DFT results

ordered Hf0.5Zr0.5O2 (space group Pc), (La_Hf + Sr_Hf) complex, chemically ordered alloy by HSE (remark: the host may rearrange around La_Hf–Sr_Hf(-1)) => metastable transition level above valence band (-1/-2) 1.57 eV, metastable transition level below conduction band (-1/-2) 4.01 eV